Computed values

r2SCAN, fully quasi-harmonic predicts that SrHF [P-62m] has a fully quasi-harmonic mean linear thermal expansivity at T = 300 K computed with r2SCAN of 29.1 ppm/°C.
In experiments on NbB2 (P6/mmm), the linear thermal expansion coefficient is 8 10⁻⁶/K (300 to 1300 K). r2SCAN, fully quasi-harmonic predicts that rhombohedral NbB2 [R-3m] has a fully quasi-harmonic mean linear thermal expansivity at T = 300 K computed with r2SCAN of 5.0 ppm/°C.